[r2SCAN+rVV10] CaSO4·2H2O [C2/c]: calculated direct band gap = 6.57 eV
[GGA-PBEsol] KIr4O8 [I4/m], (130) surface: work function Φ = 5.2 eV